Computed values

When tetragonal Cu1 In2 La1 Pt1 (space group P4/nmm, No. 129) is calculated with r2SCAN, the unscreened plasma energy of free electrons is 4.65 eV, the least unscreened plasma energy over polarisations is 3.44 eV, the lowest plasmon is 11.86 eV, the plasmonic quality −ε1/ε2 at 633 nm is 0.43, the sunlight absorbed by an opaque piece is 38 % and the daylight through a 10 nm film is 36 %.
We ran r2SCAN on Ba4Pd2Au (space group I-42d) and found that its unscreened plasma energy of free electrons is 2.40 eV, its lowest plasmon is 7.74 eV, its plasmonic quality −ε1/ε2 at 633 nm is 0.34, its sunlight absorbed by an opaque piece is 50 %, its daylight through a 10 nm film is 50 % and its width of hyperbolic range is 0.00 eV.
We ran r2SCAN on orthorhombic Ag1 Sc1 Sn1 Zn1 (space group Pmmm, No. 47) and found that its unscreened plasma energy of free electrons is 5.70 eV, its least unscreened plasma energy over polarisations is 5.44 eV, its lowest plasmon is 12.87 eV, its plasmonic quality −ε1/ε2 at 633 nm is 0.09, its sunlight absorbed by an opaque piece is 39 % and its daylight through a 10 nm film is 25 %.
When tetragonal Ba3 Co4 Si16 (space group I4/mmm, No. 139) is calculated with r2SCAN, the unscreened plasma energy of free electrons is 3.07 eV, the least unscreened plasma energy over polarisations is 2.94 eV, the lowest plasmon is 15.39 eV, the sunlight absorbed by an opaque piece is 42 %, the daylight through a 10 nm film is 23 % and the width of hyperbolic range is 0.00 eV.